r2SCAN meta-GGA gives pyrite-type zinc diselenide a volume of 21 Å³ per atom.
r2SCAN + SOC gives electrons as charge carriers in lithium metagermanate (Cmc2₁) a Seebeck coefficient at 900 K (doping 1e+18 per cm³) of -558 μV/K, a Seebeck coefficient at 900 K (doping 1e+19 per cm³) of -361 μV/K and a Seebeck coefficient at 900 K (doping 1e+20 per cm³) of -175 μV/K.
r2SCAN meta-GGA gives LaRhGeSi (P21/m) a states at the Fermi level of 0.51 per eV per atom.
r2SCAN meta-GGA gives Gd₃O₇Os (Amm2) a rms displacement along one axis at 298 K (Gd) of 0.083 Å, a rms displacement along one axis at 298 K (Os) of 0.058 Å and a rms displacement along one axis at 298 K (O) of 0.098 Å.
r2SCAN meta-GGA gives GaNi₂Zr₂ (Immm) a states at the Fermi level per eV per atom of its element (Zr 4d) of 0.91, a states at the Fermi level per eV per atom of its element (Ni 3d) of 0.47, a states at the Fermi level per eV per atom of its element (Ga 4s) of 0.018 and a states at the Fermi level per eV per atom of its element (Ga 4p) of 0.49.
r2SCAN + SOC gives electrons in Mg5Si2O8F2 (P21/c) a Seebeck coefficient at 300 K (doping 1e+18 per cm³) of -389 μV/K, a Seebeck coefficient at 300 K (doping 1e+19 per cm³) of -200 μV/K and a Seebeck coefficient at 300 K (doping 1e+20 per cm³) of -61 μV/K.
HSE06 + SOC predicts that electrons as charge carriers in As₄Ni₂Pd₂TiZr₂ (Pm) has a highest power factor over relaxation time (300 K) of 4.8 ×10¹⁰ W/(m K² s), a highest power factor over relaxation time (600 K) of 11 ×10¹⁰ W/(m K² s) and a highest power factor over relaxation time (900 K) of 10 ×10¹⁰ W/(m K² s).
r2SCAN meta-GGA predicts that Y6SnP2S3 (C2/m) has an elastic constant (C46) of -11.2 GPa.
HSE06 + SOC predicts that p-type carriers in SbScSe₃ (P2₁/m) has a Seebeck coefficient at 600 K (doping 1e+18 per cm³) of 514 μV/K, a Seebeck coefficient at 600 K (doping 1e+19 per cm³) of 317 μV/K, a Seebeck coefficient at 600 K (doping 1e+20 per cm³) of 136 μV/K and a Seebeck coefficient at 600 K (doping 1e+21 per cm³) of 36 μV/K.
r2SCAN meta-GGA gives CdSnSe (P3m1) a density of 6.649 g/cm³, a mean distance to the nearest neighbour of 2.902 Å, a lattice constant a of 4.028 Å, a lattice constant c of 5.511 Å and a mean distance from the Cd site to its 6 nearest neighbours of 2.979 Å.
r2SCAN meta-GGA predicts that Li2MgPd2In2 (R-3m) has a volume of 17 Å³ per atom.
r2SCAN+U predicts that Cu₂F₂Na₂O₇P₂ (C2/c) has a net magnetic moment of 0.0 μB per atom.
r2SCAN meta-GGA gives NaSr2IrO6 (P21/c) a calculated least direct gap of 0.18 eV.
PET-MAD-S 1.6 (machine-learned potential) predicts that stannite Cu2CdSiTe4 (I-42m) (-3% uniaxial strain along [100]) has a lowest optical phonon at the zone centre (negative if imaginary) of 44.49 cm⁻¹.
HSE06 hybrid DFT gives AlAsIn₂P₂ (Cm) a calculated smallest direct gap of 1.734 eV and a hole mass (harmonic mean over directions) of 0.230 m_e.
r2SCAN meta-GGA predicts that PtZn₂ (Cmcm) has a formation energy of -0.5 eV per atom.
DD-RSH-CAM predicts that Ag on Ti's site in rutile TiO2 (P42/mnm) has a zero phonon line (hole capture at charge -3) of 2.14 eV, a relaxation energy (hole capture at charge -3) of 0.82 eV, a mean phonon energy (hole capture at charge -3) of 76 meV, a lower bound on the Huang Rhys factor (hole capture at charge -3) of 10.9, a classical barrier to nonradiative capture (hole capture at charge -3) of 0.52 eV and an emission peak if radiative (hole capture at charge -3) of 1.31 eV.
r2SCAN meta-GGA predicts that Ga₂N₄Sr₅ (Cmce) has a highest phonon frequency of 532 cm-1, a mean phonon frequency of 220 cm-1, a Debye temperature of the mean phonon frequency of 422 K, a widest phonon gap of 41 cm-1, a zero point energy of 40.9 meV/atom and an isochoric specific heat at 298 K of 0.385 J/(g K).
r2SCAN meta-GGA gives Pb2Cu(BO3)2 (P21/c) an isochoric specific heat at 298 K of 0.320 J/(g K).
r2SCAN meta-GGA gives Ti4AsTe5 (C2/m) a formation energy of -0.8 eV per atom.
r2SCAN + SOC gives electrons as charge carriers in InSSe (P2₁/c) a Seebeck coefficient at 900 K (doping 1e+18 per cm³) of -641 μV/K, a Seebeck coefficient at 900 K (doping 1e+19 per cm³) of -443 μV/K, a Seebeck coefficient at 900 K (doping 1e+20 per cm³) of -249 μV/K and a Seebeck coefficient at 900 K (doping 1e+21 per cm³) of -82 μV/K.
r2SCAN+U shifted to the HSE06 gap predicts that BaCrCuF₇ (Cc) has an onset of direct absorption at 1 per μm of 4.33 eV, a calculated onset above band gap of 0.02 eV, an onset of direct absorption at 10 per μm of 5.89 eV, a direct absorption at 589 nm of 0.00 per μm and an efficiency of an ideal solar cell 0.5 μm thick by direct absorption of 0.0 %.
r2SCAN meta-GGA predicts that CuScSe₂SrTe (Cmcm) has a r2SCAN gap without the coupling of 0.65 eV.
the study of a defect (r2SCAN+rVV10, along one configuration coordinate) predicts that Cu on Cd's site in Cd5Se4S (P3m1) has a width of the defect's emission band at half its height, at 300 K of 0.19 eV and a defect's Huang-Rhys factor of 5.5.